| formula | symmetry | system | method | remark | transition level (4+/2+) above E<sub>v</sub> [eV] |
|---|---|---|---|---|---|
| beta-Ga2O3 | C2/m | N on O's site next to Ti on Ga's site | PBE0 | N_O–Ti_Ga(+4) may not be converged | 0.93 |